Calculated properties

With r2SCAN + spin-orbit coupling, we obtain for BaAgSb in I41md a SOC-induced valence-band spin splitting of 17 meV, a conduction-electron spin splitting of 0.00 meV and a conduction-band spin-splitting constant α of 0.29 eV Å.
Calculations on Rb2PdIBr3 in Amm2 with r2SCAN + spin-orbit coupling yield a SOC-induced valence-band spin splitting of 0.00 meV and a conduction-electron spin splitting of 0.00 meV.
Calculations on KAuPSeS2 in C2/m with r2SCAN + spin-orbit coupling yield a SOC-induced valence-band spin splitting of 0.00 meV, a k-linear spin-splitting coefficient of the valence band of 0.00 eV Å, a conduction-electron spin splitting of 0.00 meV and a conduction-band spin-splitting constant α of 0.00 eV Å.
With r2SCAN + spin-orbit coupling, we obtain for LiVF6 in C2/m a SOC-induced valence-band spin splitting of 0.00 meV, a k-linear spin-splitting coefficient of the valence band of 0.00 eV Å, a conduction-electron spin splitting of 0.00 meV and a conduction-band spin-splitting constant α of 0.00 eV Å.
With r2SCAN + spin-orbit coupling, we obtain for CaPtO3 in Pnma a SOC-induced valence-band spin splitting of 0.00 meV, a k-linear spin-splitting coefficient of the valence band of 0.00 eV Å, a conduction-electron spin splitting of 0.00 meV and a conduction-band spin-splitting constant α of 0.00 eV Å.
Calculations on CaMg2RuH8 in P-3m1 with r2SCAN + spin-orbit coupling yield a SOC-induced valence-band spin splitting of 0.00 meV, a k-linear spin-splitting coefficient of the valence band of 0.00 eV Å, a conduction-electron spin splitting of 0.00 meV and a conduction-band spin-splitting constant α of 0.00 eV Å.
With r2SCAN + spin-orbit coupling, we obtain for Bi2Cu2ZrO4S2 in I4/mmm a SOC-induced valence-band spin splitting of 0.00 meV, a k-linear spin-splitting coefficient of the valence band of 0.00 eV Å, a conduction-electron spin splitting of 0.00 meV and a conduction-band spin-splitting constant α of 0.00 eV Å.
With r2SCAN + spin-orbit coupling, we obtain for MgP4O6Cl10 in P-1 a SOC-induced valence-band spin splitting of 0.00 meV, a k-linear spin-splitting coefficient of the valence band of 0.00 eV Å, a conduction-electron spin splitting of 0.00 meV and a conduction-band spin-splitting constant α of 0.00 eV Å.
Calculations on RbGaAs2O7 in P-1 with r2SCAN + spin-orbit coupling yield a SOC-induced valence-band spin splitting of 0.00 meV, a k-linear spin-splitting coefficient of the valence band of 0.00 eV Å, a conduction-electron spin splitting of 0.00 meV and a conduction-band spin-splitting constant α of 0.00 eV Å.
Calculations on C10H10N4 in P21212 with r2SCAN + spin-orbit coupling yield a SOC-induced valence-band spin splitting of 0.00 meV and a conduction-electron spin splitting of 0.00 meV.
Calculations on C2H6N2O2 in P21/c with r2SCAN + spin-orbit coupling yield a SOC-induced valence-band spin splitting of 0.00 meV, a k-linear spin-splitting coefficient of the valence band of 0.00 eV Å, a conduction-electron spin splitting of 0.00 meV and a conduction-band spin-splitting constant α of 0.00 eV Å.
With r2SCAN + spin-orbit coupling, we obtain for Ruddlesden-Popper Ba3Zr2S7 in P42/mnm a SOC-induced valence-band spin splitting of 0.00 meV, a k-linear spin-splitting coefficient of the valence band of 0.00 eV Å, a conduction-electron spin splitting of 0.00 meV and a conduction-band spin-splitting constant α of 0.00 eV Å.